According to revTPSS, MgCu2-type Al$_2$Ca has a conventional cell volume of 504.6 Å³ and a number of formula units Z of 8.
At the r2SCAN level, PtBiTeO$_6$ (space group P$\bar{3}$1c, No. 163) shows a cell volume of 247.9 Å³ and a number of atoms in the cell of 18.
According to r2SCAN, Pd$_6$Fe$_2$B (space group Fm$\bar{3}$m, No. 225) has a cell volume V of 502.6 Å³ and a number of formula units Z of 4.
According to r²SCAN+D4, Sb$_4$As$_2$Te$_3$ (space group P$\bar{3}$m1, No. 164) has a unit cell volume of 266.3 Å³ and a number of formula units Z of 1.
According to PBEsol, TiCoLu$_2$O$_6$ (space group Fm$\bar{3}$m, No. 225) has a volume of the unit cell (Z = 4) of 421.8 Å³.
At the r2SCAN level, actinium oxychloride (AcOCl) (space group P4/nmm, No. 129) shows a volume of the unit cell of 129.2 Å³, a number of atoms in the cell of 6 and a volume per atom of 21.54 Å³.
According to r²SCAN+D3(BJ), AgYS$_2$ (space group P$\bar{4}$2$_1$m, No. 113) has a cell volume (Z = 2) of 172.1 Å³.
According to r2SCAN, HoNaP$_4$O$_{12}$ (space group P2$_1$/c, No. 14) has a volume of the conventional unit cell (Z = 4) of 898.6 Å³.
According to LDA, PtPdSi2 (space group Cc) has a volume of the unit cell (Z = 8) of 465.3 Å³.
At the MACE-MPA-0+D3(BJ) (machine-learned potential) level, H$_2$Mg$_2$SiO$_5$ (space group Imm2, No. 44) shows a unit cell volume of 468.7 Å³ and a number of atoms in the cell of 40.
According to r2SCAN, AlTi2N3 (space group I4/mmm) has a cell volume (Z = 2) of 109.6 Å³.
According to HSEsol, InAgFr$_2$Br$_6$ (space group Fm$\bar{3}$m, No. 225) has a volume of the conventional unit cell (Z = 4) of 1318 Å³.
According to PBEsol, HfCu (space group Cmme) has a unit-cell volume of 130.6 Å³ and a number of formula units Z of 4.
At the PBEsol level, PbGe$_5$ (space group P$\bar{4}$m2, No. 115) shows a cell volume (Z = 2) of 307.8 Å³ and a volume per atom of 25.65 Å³.
At the r²SCAN+SOC level, PtBa$_3$O$_4$ (space group I4/mmm, No. 139) shows a cell volume of 291.6 Å³, a number of formula units Z of 2 and a volume per atom of 18.22 Å³.
According to r2SCAN, Ag2HgGeTe2S2 (space group C2) has a cell volume V of 439.6 Å³ and a number of atoms in the cell of 16.
At the WC level, half-Heusler MgAuSn (space group F-43m) shows a cell volume (Z = 4) of 267.8 Å³.
According to HSE06, PbSr$_2$S$_3$ (space group Immm, No. 71) has a volume of the unit cell (12 atoms) of 326.6 Å³.
According to r2SCAN, Sn$_3$PtTa$_2$ (space group P4/mmm, No. 123) has a cell volume (Z = 3) of 392.4 Å³.
According to r²SCAN+U, MnLiRbO$_3$ (space group P$\bar{1}$, No. 2) has a volume of the conventional unit cell of 163.4 Å³ and a number of atoms in the cell of 12.
According to r2SCAN, Sn$_4$Ge$_2$S$_3$Te$_3$ (space group P2/m, No. 10) has a volume of the conventional unit cell of 328.0 Å³ and a number of formula units Z of 1.
At the r²SCAN+rVV10 level, CsCl-type strontium oxide shows a volume of the unit cell of 29.46 Å³ and a number of atoms in the cell of 2.
At the PBEsol level, B2 PdLu shows a unit cell volume (Z = 1) of 39.03 Å³.
At the r²SCAN+U level, ZnNiZrO5 (space group Pbam) shows a unit cell volume of 322.2 Å³ and a number of atoms in the cell of 32.
According to PBEsol, IrTl$_4$S$_4$ (space group C2/m, No. 12) has a conventional cell volume (18 atoms) of 400.3 Å³ and a volume per atom of 22.24 Å³.
According to OFR2, HfNi$_4$Si$_3$ (space group Cmm2, No. 35) has a unit cell volume of 206.1 Å³ and a number of atoms in the cell of 16.
According to PBEsol, ordered Cs$_{0.75}$K$_{0.25}$Cl (space group Pm$\bar{3}$m, No. 221) has a unit-cell volume (8 atoms) of 312.6 Å³.
At the PBE level, Co$_2$CdO$_3$ (space group C2/m, No. 12) shows a unit cell volume of 128.6 Å³ and a number of atoms in the cell of 12.
At the GFN1-xTB (tight binding) level, Pt$_3$WS$_8$ (space group P$\bar{3}$m1, No. 164) (remark: doubtful: it relaxed to a cell whose proportions differ from the given one's by over 8%) shows a unit cell volume (12 atoms) of 198.7 Å³.
According to PBEsol, zinc selenide (ZnSe) (space group P4$_2$/mnm, No. 136) has a volume of the unit cell of 188.3 Å³ and a number of atoms in the cell of 8.
According to r2SCAN, ScGe$_3$ (space group Cmcm, No. 63) has a unit cell volume of 295.5 Å³ and a number of formula units Z of 4.
At the TM level, MgTl2HfTe4 (space group P4/nbm) shows a conventional cell volume (16 atoms) of 508.4 Å³ and a volume per atom of 31.78 Å³.